First-principles data

PbO (lead(II) oxide) (#19) / r2SCAN meta-GGA / volume of the conventional unit cell: 317.0 Å³ / number of formula units Z: 8 / volume per atom: 19.81 Å³
Sn₃NbGa₂N₂ (#156) / BEEF-vdW / volume of the conventional unit cell (Z = 1): 161.1 Å³